DFT results

We ran r2SCAN on Al4Ba2IrPt (Amm2, No. 38) and found that its hyperbolic bandwidth is 0.00 eV and its average interband contribution to Im(ε) in the 800–2500 nm range is 31.